1. ZrNbP (space group I4/mmm): PBEsol+DMFT electronic specific heat coefficient C_el/T 3.558 mJ/(mol K²)